Within r2SCAN+rVV10, rhombohedral CeLa₃K₄Te₈ (R3̄m, no. 166) is found to have an ab-plane effective electron mass of 11 m₀.
monoclinic Ba₃SiBr₂ (C2/m, no. 12) was studied in r2SCAN+rVV10, where its electron m* at 6° relative to the a axis equals 0.38 m₀, its electron effective mass me* at 6° from the (001) normal equals 0.41 m₀ and its effective electron mass in the b direction equals 0.43 m₀.